Calculated properties

DFT (r2SCAN) predicts that La_Mo in beta-molybdenum digermanide (on 1 of 9 sublattice sites) has a cell parameter a of 3.386 Å, a lattice parameter c of 8.393 Å, a ⟨dNN⟩ (dopant site, 10-fold coordination) of 2.906 Å and a lattice volume change on a per-atom basis of 6.665 %.
r2SCAN+rVV10 predicts that TlSe-type thallium monosulfide has an elastic stiffness C11 of 53.9 GPa, an elastic stiffness C12 of 18.2 GPa, an elastic stiffness C13 of 19.0 GPa, an elastic stiffness C33 of 91.8 GPa, an elastic stiffness C44 of 11.0 GPa and an elastic stiffness C66 of 12.1 GPa.
hybrid DFT (HSE06) gives Mn₂GeO₆ (space group P-31m) a phonon mean-free-path at a normalised accumulated thermal conductivity of 0.5 at 300 K (Peierls–Boltzmann equation, HSE06) of 62.9 nm and a τ_4ph⁻¹/τ_tot⁻¹ for heat-carrying phonons at T = 300 K (HSE06, Boltzmann equation) of 3.0 %.
r2SCAN+SOC gives barium aluminate (space group Pnma) an energy separation of the spin-split valence bands of 0.00 meV, a valence-band linear Rashba/Dresselhaus spin-splitting coefficient of 0.00 eV Å, a conduction-band spin splitting of 0.00 meV and a conduction-band spin-splitting constant α of 0.00 eV Å.
r2SCAN+rVV10 predicts that Ga₂Au₂Ba (103) (space group I4/mmm) has a surface energy σ of 0.89 J/m2.
DFT (r2SCAN) predicts that Ga₂AuIrBa (space group P4/mmm) has an EFG Vzz (Ba) of 4.76 ×10²¹ V/m², an EFG asymmetry parameter η at the Ba site of 0.00, a magnitude of e²qQ/h at the Ba site of 27.2 MHz, a highest Ba NQR frequency of 13.6 MHz, an EFG Vzz (Ga) of -24.8 ×10²¹ V/m² and an EFG asymmetry parameter η at the Ga site of 0.08.
DFT (r2SCAN) gives Zr11Co4Al9 (space group Cmmm) a cell volume per atom of 18.0 Å^3/atom.
DFT (r2SCAN) gives YAuSb (space group P63/mmc) an optical absorption per unit volume of a small spherical particle in water between 400 and 700 nm of 13 μm²/μm³ and an optical absorption per unit volume of a small spherical particle in water between 700 and 1350 nm of 3.2 μm²/μm³.
r2SCAN+rVV10 gives amorphous Si33Te49Se18 (remark: a learned potential made the glass) an average BEC of Se of -1.36 e, an average BEC of Si of 1.86 e and an average BEC of Te of -0.75 e.
hybrid DFT (HSE06) gives AlCu₅Ni₂Pt₂ (space group C2) a DOS within ~0.2 eV of EF of 0.342 states/eV per atom.
r2SCAN+rVV10 gives WTaSi₄ (111) (space group P4/mmm) a work function Φ of 4.17 eV.
DFT-LDA gives TiVSiC₃ (space group P3m1) (at 3 GPa) a cell volume per atom of 11.1 Å^3/atom.
r2SCAN+rVV10 gives bcc V(110) on a hexagonal MoSe₂(0001) substrate a shortest film–substrate distance of 2.43 Å and an interface dipole of 0.479 eV.
rMS-RPBEl gives HfMoCo2Si4 (space group Pmmm) (remark: doubtful: it includes the strain energy of another functional's geometry) a ΔEf of -0.28 eV atom⁻¹.
hybrid DFT (HSE06) predicts that BaMnPF (space group P4/nmm) (remark: without LO-TO splitting) has a top zone-centre optical mode of 309 cm-1.
DFT (r2SCAN) gives TiCoCu (space group Cmcm) a 3d-projected local density of states at the Fermi level per eV per titanium atom of 1.05, a 3d-projected local density of states at the Fermi level per eV per cobalt atom of 0.59 and a 3d-projected local density of states at the Fermi level per eV per copper atom of 0.19.